Calculated properties

- FeMn3Nb2 (#5): r2SCAN shear modulus 89.6 GPa, Young's modulus of elasticity 217 GPa, Poisson ratio (ν) 0.21, crystal density 7.91 g cm⁻³, K 127 GPa, elastic anisotropy (universal index) 0.08